Simulation summary

Ga4V5 (P63/mcm, hexagonal) by r²SCAN -> Curie Weiss temperature -1780 K
Cl6MnNb (C2/c, monoclinic) by r2SCAN+U+rVV10 -> Curie Weiss temperature -9.1 K
Ca2CrNbO6 (P21/c, monoclinic) by r2SCAN+U -> Curie Weiss temperature -78 K
chalconatronite (Na2Cu(CO3)2·3H2O) by r2SCAN+U+rVV10 -> Curie Weiss temperature 2.5 K